NbC (niobium carbide) (space group No. 194) | BLYP | unit cell volume 46.90 Å³ | number of atoms in the cell 4